Within PW91, trigonal Cu2 Ni1 Pt1 in P3m1 (remark: another spin order may be lower) is found to have a net magnetic moment of 0.53 μB/formula unit.
O3-NaCrO2 in R-3m was studied in r2SCAN+U, where its net magnetic moment equals 0.00 μB/formula unit.
hexagonal Ho5 Tl3 in P63/mcm was studied in DFT-PBE (remark: 4f moments left out), where its net magnetic moment equals 0.00 μB/formula unit.
TiMo2CN2 in P3m1 was studied in AM05, where its net magnetic moment equals 0.00 μB/formula unit.
Within r2SCAN+rVV10, Fe6CoSi in P4/mmm is found to have a net magnetic moment of 16.90 μB/formula unit.
η-carbide-type Ti4Ni2O was studied in r2SCAN0, where its net magnetic moment equals 3.58 μB/formula unit.
monoclinic C2 Fe1 N2 O2 in C2/m was studied in rev-vdW-DF2 (remark: another spin order may be lower), where its net magnetic moment equals 4.00 μB/formula unit.
Within DFT-r2SCAN, rhombohedral Mg1 Rh3 Te6 in R-3 is found to have a net magnetic moment of 0.00 μB/formula unit.
tetragonal In2 Mg1 N4 Si1 in I-4 was studied in DFT-r2SCAN, where its net magnetic moment equals 0.00 μB/formula unit.
Within r2SCAN+rVV10, CsRhPdSb2 in I-4m2 is found to have a net magnetic moment of 0.00 μB/formula unit.
orthorhombic Co3 Pd2 Ru1 Si3 in Amm2 was studied in revTPSS (remark: another spin order may be lower), where its net magnetic moment equals 3.00 μB/formula unit.
rhombohedral Br12 Ni1 Sc7 in R-3 was studied in r2SCAN+rVV10 (remark: the magnetic order is undecided), where its net magnetic moment equals 1.0 μB/formula unit.
Within DFT-r2SCAN, hexagonal Ac1 Cs1 O2 in P63/mmc is found to have a net magnetic moment of 0.00 μB/formula unit.
Within rev-vdW-DF2, tetragonal F6 Sn1 Sr1 in P42/m is found to have a net magnetic moment of 0.00 μB/formula unit.
Within HSEsol, tetragonal Al2 Gd1 Pt5 in I4/mmm (remark: another spin order may be lower) is found to have a net magnetic moment of 7.11 μB/formula unit.
Within r2SCAN+rVV10, orthorhombic In14 Mg4 Sb17 in Imm2 is found to have a net magnetic moment of 0.00 μB/formula unit.
Within DFT-PBE, Nb2Co3Pb in P63/mmc is found to have a net magnetic moment of 0.00 μB/formula unit.
Within DFT-r2SCAN, tetragonal Co2 Ga1 Zn1 in I4/mmm is found to have a net magnetic moment of 0.00 μB/formula unit.
tetragonal As4 Ba1 Cs1 Ir4 in P4/mmm was studied in DFT-r2SCAN, where its net magnetic moment equals 0.00 μB/formula unit.
Within vdW-DF-cx, orthorhombic N2 Ta1 Ti1 in Amm2 is found to have a net magnetic moment of 0.03 μB/formula unit.
monoclinic Co1 Li1 Na1 O4 Sn1 in P2/m was studied in DFT-r2SCAN (remark: another spin order may be lower), where its net magnetic moment equals 3.00 μB/formula unit.
Within DFT-r2SCAN, monoclinic Be1 Os2 Si1 V4 in Pm is found to have a net magnetic moment of 0.00 μB/formula unit.
rhodochrosite (MnCO3) was studied in DFT-PBE (remark: in its own antiferromagnetic order), where its net magnetic moment equals 0.00 μB/formula unit.
Within DFT-PBEsol, orthorhombic Co4 Ni1 Pt3 in C222 (remark: another spin order may be lower) is found to have a net magnetic moment of 8.76 μB/formula unit.